{"formula": "Na3Sc3USe8 (sodium scandium uranium selenide)", "sg": "R-3m, rhombohedral", "xc": "r2SCAN+rVV10", "energy offset ΔE to the next same-spin valence band [eV]": 0.00}